First-principles data

crystal & symmetry & method & result \\
\hline
KNiP3O9 & R3 & r²SCAN+U & volume of the unit cell (hexagonal axes) 616.6 Å³; number of formula units Z 3 \\
Cu3ZnTe4 & P-43m & DFT (LDA) & conventional cell volume 174.8 Å³; number of atoms in the cell 8 \\